First-principles data

HSE06 run on β-Ga₂O₃, nearest-neighbor Hf(Ga)–Ge(Ga) pair finished: association energy (Fermi level at the host's own trapped hole's level, > 0 is attractive) = -0.32 eV, association energy (Fermi level in the middle of the gap, > 0 is attractive) = -0.32 eV, association energy (Fermi level at the conduction band minimum, > 0 is attractive) = -0.32 eV, association energy (neutral pair from neutral constituents, > 0 is attractive) = -0.32 eV
HSE06 run on 4H-SiC [P63mc], S on C's site next to a vacancy of Si (remark: S_C–v_Si can rearrange into a lower defect; v_Si can rearrange into a lower defect) finished: association energy (Fermi level at the valence band maximum, > 0 is attractive) = 2.20 eV, association energy (Fermi level in the middle of the gap, > 0 is attractive) = 3.72 eV, association energy (neutral pair from neutral constituents, > 0 is attractive) = 6.20 eV